DFT results

MACE-MPA-0 (machine-learned potential) gives NbSiCSn (P3m1) a cell volume V of 136.4 Å³, a number of formula units Z of 2 and a volume per atom of 17.05 Å³.